compound & symmetry & method & result \\
\hline
LaTaO$_{4}$ (lanthanum tantalate) & I4$_{1}$/amd, #141 & optB88-vdW & calculated energy band gap 4.51 eV \\
tetragonal Cd4SSeTe2 & P-4m2, No. 115 & SevenNet-l3i5 (machine-learned potential) & lowest q = 0 optical phonon frequency ν$_{opt}$ (minus sign if imaginary) 31.38 1/cm \\